{"compound": "Zr6Pd5Au", "space_group": "C2/m", "method": "DFT (r2SCAN)", "R at λ = 450 nm [%]": 39, "R at λ = 550 nm [%]": 52, "R at λ = 633 nm [%]": 61, "R at λ = 650 nm [%]": 62}
{"compound": "ordered Ca3Mg0.5Zn0.5", "space_group": "I4/mmm, tetragonal", "method": "DFT (r2SCAN)", "R at λ = 450 nm [%]": 51, "R at λ = 550 nm [%]": 65, "R at λ = 633 nm [%]": 74, "R at λ = 650 nm [%]": 76}
{"compound": "TiVW6", "space_group": "P4/mmm, tetragonal", "method": "DFT (r2SCAN)", "R at λ = 450 nm [%]": 53, "R at λ = 550 nm [%]": 55, "R at λ = 633 nm [%]": 58, "R at λ = 650 nm [%]": 59}
{"compound": "AsTeO5", "space_group": "C2/c, monoclinic", "method": "DFT (r2SCAN)", "R at λ = 450 nm [%]": 13, "R at λ = 550 nm [%]": 8, "R at λ = 633 nm [%]": 9, "R at λ = 650 nm [%]": 12}
{"compound": "BaAg6Al4", "space_group": "P-6m2, hexagonal", "method": "DFT (r2SCAN)", "R at λ = 450 nm [%]": 64, "R at λ = 550 nm [%]": 64, "R at λ = 633 nm [%]": 69, "R at λ = 650 nm [%]": 71}
{"compound": "NbNi2B2", "space_group": "I4/mmm", "method": "DFT (r2SCAN)", "R at λ = 450 nm [%]": 45, "R at λ = 550 nm [%]": 55, "R at λ = 633 nm [%]": 56, "R at λ = 650 nm [%]": 56}
{"compound": "BaRuAsF", "space_group": "P4/nmm", "method": "DFT (r2SCAN)", "R at λ = 450 nm [%]": 30, "R at λ = 550 nm [%]": 39, "R at λ = 633 nm [%]": 47, "R at λ = 650 nm [%]": 45}
{"compound": "LaRh4In6", "space_group": "I-42m, tetragonal", "method": "DFT (r2SCAN)", "R at λ = 450 nm [%]": 47, "R at λ = 550 nm [%]": 52, "R at λ = 633 nm [%]": 56, "R at λ = 650 nm [%]": 56}